DFT results

tetragonal BaMg2AgSi (I4mm)
functional: PET-OMat-S (machine-learned potential)
cell volume V: 255.8 Å³
number of formula units Z: 2

orthorhombic NaSrFe4As4 (Cmmm)
functional: DFT-r2SCAN
volume of the unit cell (Z = 2): 392.6 Å³

Pb4SO7 (R3)
functional: MACE-MPA-0 (machine-learned potential)
unit cell volume (hexagonal axes): 516.4 Å³
number of formula units Z: 3

monoclinic Sr2ZnWO6 (P21/c)
functional: PET-OMAD-S (machine-learned potential)
cell volume: 247.9 Å³
number of formula units Z: 2
volume per atom: 12.40 Å³

tetragonal Ti2VCN2 (I4/mmm)
functional: DFT-PBEsol
unit cell volume (12 atoms): 109.8 Å³

trigonal W2CoPt2Si4 (P3m1)
functional: DFT (LDA)
unit-cell volume: 137.8 Å³
number of atoms in the cell: 9
volume per atom: 15.31 Å³

hexagonal HfTaNi6 (P-6m2)
functional: MS1
conventional cell volume (8 atoms): 96.66 Å³
volume per atom: 12.08 Å³

SrCo2Al9 (P6/mmm)
functional: BEEF-vdW
unit cell volume: 211.3 Å³
number of atoms in the cell: 12

monoclinic PtSi2O4 (P21/c)
functional: rev-vdW-DF2
volume of the unit cell (14 atoms): 149.9 Å³

orthorhombic Sr2BaCa3N2Sb2 (Fmmm)
functional: DFT-PBEsol
unit cell volume: 1019 Å³
number of formula units Z: 4

BiTaO4 (Pnna)
functional: DFT-HSE06
volume of the conventional unit cell (Z = 4): 333.4 Å³

MgZnTe2 (R3m)
functional: MACE-MPA-0 (machine-learned potential)
unit-cell volume (hexagonal axes): 386.7 Å³
number of formula units Z: 3

tetragonal Nb2Mn3Al (P4/mmm)
functional: DFT-r2SCAN
cell volume V (Z = 1): 91.69 Å³

rhombohedral Co2PdNi2 (R-3m)
functional: PET-OMat-S (machine-learned potential)
unit cell volume (hexagonal axes): 178.0 Å³
number of formula units Z: 3

hexagonal Ca3Ga4C6 (P6/mmm)
functional: DFT-r2SCAN
volume of the unit cell (Z = 1): 208.4 Å³
volume per atom: 16.03 Å³

trigonal Ir2Cu4Al9 (P-3m1)
functional: DFT-r2SCAN
volume of the conventional unit cell (15 atoms): 225.5 Å³